Simulation summary

Within r2SCAN+rVV10, RbKNbCl6 in P-31c, No. 163 is found to have a cell volume V of 578.5 Å³ and a number of formula units Z of 2.

Within PBEsol, La2MnAlS6 in P4/mmm is found to have a cell volume V of 194.1 Å³ and a number of formula units Z of 1.

Li4CuF7 in F-43m, No. 216 was studied in r²SCAN, where its cell volume V (48 atoms) equals 550.6 Å³.

Within r²SCAN, Al5Bi2AsSb2 in R3m, No. 160 is found to have a cell volume V (hexagonal axes) of 874.0 Å³ and a number of formula units Z of 3.

TaNiBe in Imma, No. 74 was studied in r²SCAN, where its cell volume V (Z = 4) equals 143.8 Å³.

Within HSE06, Sr4Sn2SbP3 in Cm, No. 8 is found to have a cell volume V of 586.2 Å³ and a number of formula units Z of 2.

La4MgIn in C2/m, No. 12 was studied in r²SCAN, where its cell volume V (Z = 2) equals 394.2 Å³.

Mg4Hg3O7 in R-3m, No. 166 was studied in SevenNet-l3i5 (machine-learned potential), where its cell volume V (hexagonal axes) equals 494.4 Å³ and its number of formula units Z equals 3.

CaCd2ZnO4 in P3m1 was studied in PET-OMat-S (machine-learned potential), where its cell volume V (Z = 1) equals 129.0 Å³ and its volume per atom equals 16.13 Å³.

Within PBEsol, In2GaAlO6 in R3, No. 146 is found to have a cell volume V (hexagonal axes, 30 atoms) of 326.1 Å³.

Within r²SCAN, Pt2SnS3 in P-3m1 is found to have a cell volume V of 234.4 Å³ and a number of formula units Z of 2.

Within PET-OMAD-S+D3(BJ) (machine-learned potential), InGaTe2 in P-6m2 is found to have a cell volume V (8 atoms) of 242.3 Å³.

InAl3Se2Te4 in Imm2, No. 44 was studied in PBEsol, where its cell volume V equals 494.4 Å³ and its number of atoms in the cell equals 20.

Within PBE+D3(BJ), Bi3Te2O in P-3m1, No. 164 is found to have a cell volume V of 332.0 Å³ and a number of atoms in the cell of 12.

Within r²SCAN, Rb3Ag3F13 in C2/m, No. 12 is found to have a cell volume V of 667.3 Å³, a number of atoms in the cell of 38 and a volume per atom of 17.56 Å³.

Within r²SCAN, Y3Mg3Ag2Zn in P-62m is found to have a cell volume V (Z = 1) of 208.9 Å³ and a volume per atom of 23.21 Å³.

Within r²SCAN, SrYPt2 in Pmmn, No. 59 is found to have a cell volume V (Z = 2) of 194.5 Å³ and a volume per atom of 24.31 Å³.

Within PBEsol, Ca2SnSe2S2 in Pbam, No. 55 is found to have a cell volume V (14 atoms) of 333.4 Å³.

PdIn2 in I4/mcm was studied in BLYP, where its cell volume V (12 atoms) equals 275.1 Å³ and its volume per atom equals 22.93 Å³.

Rb2CdI3Cl in Immm was studied in PET-MAD-S 1.6 (machine-learned potential), where its cell volume V (14 atoms) equals 573.6 Å³.

Within r2SCAN+U, NaPb2Zn2V3O12 in I41/acd is found to have a cell volume V (160 atoms) of 2059 Å³ and a volume per atom of 12.87 Å³.

Sn5OSe4 in I4/mmm, No. 139 was studied in PBEsol, where its cell volume V equals 488.7 Å³ and its number of formula units Z equals 2.

Na2CaGe in Fm-3m, No. 225 was studied in HSE06, where its cell volume V (16 atoms) equals 387.4 Å³.

Within r2SCAN+rVV10, Be2(BO3)(NO3) in C2, No. 5 is found to have a cell volume V (20 atoms) of 202.8 Å³.

SnWO4 (stannous tungstate) in I4_1/a, No. 88 was studied in HSE06, where its cell volume V (Z = 4) equals 351.4 Å³ and its volume per atom equals 14.64 Å³.

cubic gallium(III) nitride was studied in PBEsol, where its cell volume V equals 90.90 Å³, its number of atoms in the cell equals 8 and its volume per atom equals 11.36 Å³.

perovskite praseodymium scandium oxide was studied in rVV10, where its cell volume V (Z = 4) equals 269.6 Å³ and its volume per atom equals 13.48 Å³.

Co5Ge in P-3m1, No. 164 was studied in r²SCAN, where its cell volume V (Z = 1) equals 68.10 Å³.

Within r²SCAN, BaLaC4 in C2/m, No. 12 is found to have a cell volume V of 234.6 Å³ and a number of atoms in the cell of 12.

TiCr2 in Fd-3m, No. 227 was studied in PET-OMAD-S (machine-learned potential), where its cell volume V equals 311.3 Å³, its number of formula units Z equals 8 and its volume per atom equals 12.97 Å³.

Within PBEsol, SrTiO3 (strontium titanium oxide) in R3m, No. 160 is found to have a cell volume V (hexagonal axes) of 179.7 Å³ and a number of atoms in the cell of 15.

LaHF2 in R3m, No. 160 was studied in HSE06+D3, where its cell volume V (hexagonal axes, Z = 3) equals 156.1 Å³.